First-principles data

crystal & symmetry & functional & result \\
\hline
SmFe4P12 & Im-3 & r2SCAN & Drude plasma energy ħΩ_p 1.59 eV; RMS Fermi velocity 1.72 ×10⁵ m/s; ρ·λ 38.7 ×10⁻¹⁶ Ω m² \\
ZrHf$_{2}$ & I4/mmm & r2SCAN & Drude plasma energy ħΩ_p 5.49 eV; RMS Fermi velocity 4.32 ×10⁵ m/s; ρ·λ 7.57 ×10⁻¹⁶ Ω m²; minimum unscreened plasma frequency 4.93 eV; largest principal value of ω$_{p}$ 5.74 eV; electrical resistivity times electron mean free path (ρ·λ) for transport along the best axis 6.88 ×10⁻¹⁶ Ω m² \\
Ir4AgB3 & Pmmm & r2SCAN & Drude plasma energy ħΩ_p 5.30 eV; RMS Fermi velocity 6.25 ×10⁵ m/s; ρ·λ 11.7 ×10⁻¹⁶ Ω m²; minimum unscreened plasma frequency 2.31 eV; largest principal value of ω$_{p}$ 6.64 eV; electrical resistivity times electron mean free path (ρ·λ) for transport along the best axis 7.60 ×10⁻¹⁶ Ω m² \\
Fe$_{5}$V$_{4}$Ta & P4/mmm & r2SCAN & Drude plasma energy ħΩ_p 4.27 eV; RMS Fermi velocity 3.39 ×10⁵ m/s; ρ·λ 9.89 ×10⁻¹⁶ Ω m²; minimum unscreened plasma frequency 3.34 eV; largest principal value of ω$_{p}$ 4.67 eV; electrical resistivity times electron mean free path (ρ·λ) for transport along the best axis 8.50 ×10⁻¹⁶ Ω m² \\